Computed values

mTASK gives ordered Ga0.5Al0.5BN2 (space group Pm) a hole mass (harmonic mean over directions) of 0.686 m_e. DFT (r2SCAN) predicts that Li2Sc3P3S (space group R3m) has a volume of 17.5 Å³/atom.